Calculated properties

Formula; Space group; System; Functional; Volume [Å³ per atom]
Gd3Cu4P4O2; I4/mmm; -; r²SCAN+U; 15.5
Hf2MoPt; P4/mmm, tetragonal; -; rev-vdW-DF2; 17.9
Gd2SiO5; P21/c; -; r2SCAN; 12.9
Au3SeTaTe3; R3m, rhombohedral; -; vdW-DF3-opt1; 29.3
Ge3W5; I4/mcm, tetragonal; (001) in-plane biaxial strain of -2%; PBEsol; 14.7
ThH2Se; Pmmn; -; r2SCAN; 14.9
HIK2Se; P21/m, monoclinic; -; PBEsol; 32.0
Al2GaTi3; Cmmm, orthorhombic; -; r2SCAN; 15.8